trigonal GaIn3SSe3 in P3m1; PBE+D3(BJ); unit cell volume: 218.4 Å³; number of formula units Z: 1
body-centered cubic Ta; MACE-MPA-0 (machine-learned potential); unit cell volume: 36.55 Å³; number of atoms in the cell: 2; volume per atom: 18.27 Å³
PbTa2O6 in P4/mmm; r2SCAN; unit cell volume (Z = 1): 124.6 Å³
NbSi2 in Cmcm; HSE06; unit cell volume (12 atoms): 177.8 Å³
Pt2ZnGe2 in P-3m1; HSE06; unit cell volume: 84.16 Å³; number of formula units Z: 1
tetragonal Cs2F7RbV in P4/mbm; PBE+U; unit cell volume (Z = 2): 460.5 Å³; volume per atom: 20.93 Å³
tetragonal Cl5RbSn2 in I4/mcm; r2SCAN+rVV10; unit cell volume: 897.0 Å³; number of atoms in the cell: 32
triclinic ZnCO3·5H2O in P-1; r2SCAN+rVV10; unit cell volume (40 atoms): 298.8 Å³
rhombohedral AlFe3Mn4 in R-3m; r2SCAN; unit cell volume (hexagonal axes): 305.0 Å³; number of formula units Z: 3
orthorhombic HgMg3O4 in Imm2; r2SCAN; unit cell volume: 200.6 Å³; number of formula units Z: 2; volume per atom: 12.54 Å³
monoclinic Br2HfN2Ti in P2/m; r2SCAN+D3(BJ); unit cell volume (12 atoms): 206.9 Å³
orthorhombic Ga3Hf3Ir in Cmcm; r2SCAN; unit cell volume: 492.0 Å³; number of formula units Z: 4